Computed values

We ran DFT (r2SCAN) on Tl3Hg3Ba2 (space group Amm2) (ISPIN = 1) and found that its average volume per atom is 32.0 Å^3/atom.
When Y2SrS4 (space group Pnma) (temperature: 300) is calculated with hybrid DFT (HSE06), the highest principal lattice thermal conductivity at 300 K from the Peierls–Boltzmann equation with the HSE06 hybrid functional is 3.57 W/(m·K), the HSE06-BTE average κ_lat at 300 K with no isotope scattering is 2.27 W/(m·K), the relative contribution of four-phonon processes to the scattering of heat-carrying modes at 300 K, from the Boltzmann transport equation with HSE06 is 12.4 %, the thermal-conductivity-weighted median phonon mean free path at 300 K from HSE06 BTE calculations is 22.9 nm, the lattice thermal conductivity κ_a at 300 K (Boltzmann transport, HSE06 hybrid functional) is 1.34 W/(m·K) and the lattice thermal conductivity along the b axis at 300 K from the Boltzmann transport equation with HSE06 is 3.57 W/(m·K).
We ran DFT (r2SCAN) on TiFeKS3 (space group Cmcm) and found that its zz component of the Ti electric-field-gradient tensor in its principal axis system is -1.64 ×10²¹ V/m², its EFG asymmetry parameter η at the Ti site is 0.61, its magnitude of the Ti quadrupole coupling constant is 9.80 MHz and its maximum titanium nuclear quadrupole resonance (NQR) frequency is 2.02 MHz.
When SiTe2 (space group P63/mmc) is calculated with hybrid DFT (HSE06), the computed E_gap is 0.00 eV.
When CuCa2Ba (space group Cmcm) is calculated with DFT (r2SCAN), the zz component of the Ba electric-field-gradient tensor in its principal axis system is -5.44 ×10²¹ V/m², the EFG asymmetry parameter η at the Ba site is 0.91, the magnitude of the Ba quadrupole coupling constant is 31.0 MHz, the maximum barium nuclear quadrupole resonance (NQR) frequency is 17.5 MHz, the zz component of the Ca electric-field-gradient tensor in its principal axis system is 0.97 ×10²¹ V/m² and the EFG asymmetry parameter η at the Ca site is 0.51.
When C12H10Cl3P (space group C2/c) is calculated with r2SCAN+rVV10, the minimum C–H interatomic distance is 1.08 Å, the C–C nearest-neighbor distance is 1.39 Å, the minimum C–P interatomic distance is 1.80 Å and the minimum P–Cl interatomic distance is 2.02 Å.
When RhHf2Mg (space group P4mm) (P = 6 GPa) is calculated with PBEsol+DMFT, the maximum long-time d-shell magnetic moment in the paramagnetic phase is 0.041 μB, the highest instantaneous on-site magnetic moment of the d electrons is 1.119 μB and the quasiparticle mass enhancement is 1.015.
When the (10-10) surface plane of NiRh2 (space group P-3m1) (thickness t = 4.6 Å) is calculated with DFT (PBEsol), the specific surface energy is 2.66 J/m².
When Fe2CrCSn (space group P4/mmm) (-1.5% uniaxial strain along [001]) is calculated with DFT (r2SCAN), the a-axis lattice constant is 3.914 Å, the c is 4.000 Å, the mass density is 7.977 g/cc, the average nearest-neighbor distance ⟨d_NN⟩ is 2.128 Å, the d_min(Fe–first shell) is 1.957 Å and the maximum first-shell bond length around iron is 1.957 Å.
When Ce5Ta2O12 (space group C2/m) is calculated with r2SCAN+U, the average Bader charge of Ce is 2.15 e, the average Bader charge of Ta is 2.75 e and the average Bader charge of O is -1.35 e.
We ran r2SCAN with HSE06 band edges on In on Sn's site in In2SnO5 (space group Cmcm) and found that its number of unpaired electrons (q = +2) is 1, its number of unpaired electrons (q = +1) is 0.00, its number of unpaired electrons (q = 0) is 1 and its number of unpaired electrons (q = -1) is 0.00.
We ran HSE06 + spin-orbit coupling on 2H-WS2 (space group P63/mmc) and found that its Seebeck coefficient along a at zero doping and T = 900 K is -141 uV/K.
We ran DFT (r2SCAN) on A15 SnTa3 and found that its √⟨u²⟩ per Cartesian component for Ta at 0 K is 0.031 Å and its √⟨u²⟩ per Cartesian component for Sn at 0 K is 0.033 Å.
We ran DFT (PBEsol) on Li4CdN2 (space group C2/m) (+1.2% biaxial strain in the (0001) plane) (remark: doubtful) and found that its extinction coefficient at 589 nm is 0.703.
We ran r2SCAN+rVV10 on a neutral As vacancy in CuAu-ordered InAlAs2 (space group P-4m2) (As-rich) and found that its formation energy before geometry optimization is 4.23 eV and its total moment difference (final − initial) is 1 μB.
When the (210) surface plane of pyrite-type CuTe2 (top layer half a layer of Te, then Cu, 2 Te and Cu) is calculated with DFT (r2SCAN), the mean E_surf is 0.26 J/m² and the tensile surface stress averaged over both faces and all in-plane directions is 0.8 N/m.
When CoVSrAs2 (space group I-4m2) is calculated with r2SCAN + spin-orbit coupling, the m_orb(V) for M ∥ c is -0.013 μB, the m_orb(Co) for M ∥ c is 0.069 μB, the local orbital moment on V for spin quantisation along the a axis is -0.033 μB and the local orbital moment on Co for spin quantisation along the a axis is 0.096 μB.
We ran DFT (r2SCAN) on FeNaO6Br (space group P312) (cell parameters taken from NaFeO6I) and found that its lowest Γ-point phonon frequency excluding acoustic modes (imaginary reported as negative) is 136.4 1/cm.
We ran DFT (r2SCAN) on Pt5Pd2Nb (space group I4/mmm) and found that its Fermi-level density of states g(E_F) in the presence of SOC is 0.96 per eV per atom.
We ran PET-OMat-S (machine-learned potential) on Al2Co2LaB (space group P4/mmm) (remark: without LO-TO splitting) and found that its maximum zone-center phonon frequency (no LO-TO splitting) is 526 1/cm.
When AlIn3Zr12 (space group P4/mmm) is calculated with DFT (r2SCAN), the modulus of rigidity (G) is 56.0 GPa, the Young's modulus is 142 GPa, the Poisson's ratio is 0.27, the mass density is 6.94 g/cc, the K is 100 GPa and the universal anisotropy index A^U is 0.74.
When PtPdSe4 (space group C2/m) is calculated with r2SCAN+rVV10, the Pd-4d N(E_F) per eV per Pd atom is 0.38, the Pt-5d N(E_F) per eV per Pt atom is 0.15 and the Se-4p N(E_F) per eV per Se atom is 0.31.
We ran hybrid DFT (HSE06) on Sr4OF6 (space group P42/nmc) and found that its computed E_gap is 5.47 eV.
When Na2Cu2PuSe4 (space group C2/m) is calculated with DFT (r2SCAN), the Fermi-level density of states g(E_F) in the presence of SOC is 0.44 per eV per atom.
When Pt2Ba3Sb3 (space group Cmcm) is calculated with r2SCAN+rVV10, the formation enthalpy is -1.05 eV atom⁻¹.
When TiMg3SrN4 (space group I41/a) is calculated with hybrid DFT (HSE06), the computed E_gap is 3.60 eV.
When WNbB2 (space group Amm2) is calculated with DFT (r2SCAN), the incompressibility is 315 GPa.
When PtNiNa2O4 (space group P2/m) is calculated with r2SCAN+U, the minimum Pt–O interatomic distance is 2.04 Å, the minimum Ni–O interatomic distance is 2.09 Å and the minimum Na–O interatomic distance is 2.33 Å.
We ran DFT (r2SCAN) on AgNaCs2F6 (space group Fm-3m) and found that its separation of the two highest valence bands in the VBM spin channel is 0.00 eV.
We ran DFT (r2SCAN) on ScNiIr2 (space group P4/mmm) and found that its modulus of rigidity (G) is 113 GPa, its Young's modulus is 291 GPa, its Poisson's ratio is 0.29, its mass density is 14.3 g/cc, its K is 228 GPa and its universal anisotropy index A^U is 0.61.
We ran N12 on Ga2InSb3 (space group P63mc) and found that its elastic constant C44 is 21.53 GPa, its Poisson's ratio (Voigt–Reuss–Hill average) is 0.264, its H_V (empirical estimate) is 3.838 GPa, its longitudinal wave speed c_L in a polycrystal is 3.768 km/s, its polycrystalline transverse sound velocity is 2.133 km/s and its Debye temperature Θ_D from the average sound velocity is 225.6 K.
We ran r2SCAN+rVV10 on RhTe2S6 (space group C2/m) and found that its D(E_F) is 0.16 per eV per atom.